Q: What does r2SCAN give for FeCo₄Ni₇ in P1̄?
A: The elastic shear modulus is 104 GPa, the E-modulus is 268 GPa, the Poisson's ratio σ is 0.29, the crystallographic density D_x is 9.09 g cm⁻³, the bulk modulus (K) is 215 GPa and the universal anisotropy is 1.3.

Q: What does r2SCAN give for Li₃Nb₆O₁₁ in P3̄m1?
A: The elastic shear modulus is 65.9 GPa and the E-modulus is 168 GPa.

Q: What does r2SCAN give for YSc₄Zr in Amm2?
A: The elastic shear modulus is 33 GPa and the E-modulus is 83 GPa.

Q: What does r²SCAN+rVV10 give for Tl₅Se₂Cl in P4/ncc?
A: The elastic shear modulus is 12.6 GPa, the E-modulus is 32.6 GPa, the Poisson's ratio σ is 0.29, the crystallographic density D_x is 8.61 g cm⁻³, the bulk modulus (K) is 25.7 GPa and the universal anisotropy is 0.15.

Q: What does r2SCAN give for ScWCr4 in F-43m?
A: The elastic shear modulus is 86.1 GPa, the E-modulus is 229 GPa, the Poisson's ratio σ is 0.33, the crystallographic density D_x is 8.89 g cm⁻³, the bulk modulus (K) is 227 GPa and the universal anisotropy is 0.09.

Task: estimate the r²SCAN+rVV10 result for double perovskite Sr₂AlSbO₆.
Answer: elastic shear modulus 122 GPa and E-modulus 299 GPa

Q: What does r2SCAN give for IrSiTe in P2₁/c?
A: The elastic shear modulus is 94.1 GPa, the E-modulus is 232 GPa, the Poisson's ratio σ is 0.23, the crystallographic density D_x is 9.90 g cm⁻³, the bulk modulus (K) is 143 GPa and the universal anisotropy is 0.36.

Task: estimate the r2SCAN result for Hf₂Ni₃Si in P6₃/mmc.
Answer: elastic shear modulus 99.8 GPa, E-modulus 255 GPa, Poisson's ratio σ 0.28, crystallographic density D_x 11.4 g cm⁻³, bulk modulus (K) 192 GPa and universal anisotropy 0.15

Q: What does r²SCAN+rVV10 give for Pd3AuBi6Sb2 in R-3?
A: The elastic shear modulus is 22.9 GPa, the E-modulus is 63.1 GPa, the Poisson's ratio σ is 0.38, the crystallographic density D_x is 11 g cm⁻³, the bulk modulus (K) is 84.8 GPa and the universal anisotropy is 0.66.

Q: What does r2SCAN give for Ca₂YBiO₆ in R3?
A: The elastic shear modulus is 62.4 GPa, the E-modulus is 161 GPa, the Poisson's ratio σ is 0.29, the crystallographic density D_x is 5.52 g cm⁻³, the bulk modulus (K) is 126 GPa and the universal anisotropy is 0.17.

Task: estimate the r²SCAN+rVV10 result for α-selenium dioxide.
Answer: elastic shear modulus 14.6 GPa, E-modulus 38.0 GPa, Poisson's ratio σ 0.30, crystallographic density D_x 4.24 g cm⁻³, bulk modulus (K) 28.5 GPa and universal anisotropy 4.0
Experimentally, SeO2 (P42/mbc) has a density of 4.161 g/cm³ (downeyite, X-ray).

Task: estimate the r2SCAN result for dititanium carbide in P4₂/mnm.
Answer: elastic shear modulus 115 GPa and E-modulus 288 GPa